{"formula": "FeCrO3", "sg": "R32, rhombohedral", "xc": "r2SCAN+U", "O₂ evolution overvoltage [V]": 1.10, "reaction Gibbs energy ΔG of the OH-to-O step [eV]": 2.33, "OH* binding free energy ΔG_OH [eV]": 1.18}